First-principles data

1. ordered Mg0.2Cd0.8Te (I-4m2, #119), antisite Te on the Cd sublattice (TeCd), 4e Wyckoff site, (x, y, z) = (0, 0, 0.4): r2SCAN+rVV10 with HSE06 band edges (remark: further charges may be stable) number of unpaired electrons (q = +2) 0.00, number of unpaired electrons (q = +1) 1, number of unpaired electrons (q = 0) 0.00, number of unpaired electrons (q = -2) 0.00
2. ullmannite-type IrSbSe, Ir monovacancy (VIr): r2SCAN with HSE06 band edges (remark: further charges may be stable) number of unpaired electrons (q = +1) 0.00, number of unpaired electrons (q = 0) 1, number of unpaired electrons (q = -2) 1, number of unpaired electrons (q = -3) 0.00
3. La4SiO8 (Pnma, #62), C replacing O (CO), 4c site (0.34, 0.25, 0.76): r2SCAN with HSE06 band edges (remark: further charges may be stable) number of unpaired electrons (q = +4) 0.00, number of unpaired electrons (q = +3) 1, number of unpaired electrons (q = 0) 2, number of unpaired electrons (q = -1) 1, number of unpaired electrons (q = -2) 0.00
4. calcium ferrite-type magnesium aluminium oxide (Pnma, #62), O monovacancy (VO), 4c site (0.09, 0.25, 0.57): r2SCAN with HSE06 band edges (remark: further charges may be stable) number of unpaired electrons (q = +2) 0.00, number of unpaired electrons (q = +1) 1, number of unpaired electrons (q = 0) 0.00
5. ScPSe3S (P-1, #2), Sc monovacancy (VSc): r2SCAN+rVV10 with HSE06 band edges number of unpaired electrons (q = +2) 1, number of unpaired electrons (q = +1) 0.00, number of unpaired electrons (q = 0) 1, number of unpaired electrons (q = -1) 0.00, number of unpaired electrons (q = -2) 1, number of unpaired electrons (q = -3) 0.00
6. BaGaAlTe4 (P4/nbm, #125), Mg replacing Al (MgAl): r2SCAN+rVV10 with HSE06 band edges number of unpaired electrons (q = 0) 1, number of unpaired electrons (q = -1) 0.00
7. NaZnP (P4/nmm, #129), antisite P on the Zn sublattice (PZn): r2SCAN with HSE06 band edges (remark: further charges may be stable) number of unpaired electrons (q = +3) 0.00, number of unpaired electrons (q = +2) 1, number of unpaired electrons (q = +1) 0.00, number of unpaired electrons (q = -1) 0.00, number of unpaired electrons (q = -3) 0.00
8. caesium peroxide (Cs2O2) (Immm, #71), N replacing O (NO): r2SCAN+rVV10 with HSE06 band edges number of unpaired electrons (q = +1) 0.00, number of unpaired electrons (q = 0) 1, number of unpaired electrons (q = -1) 0.00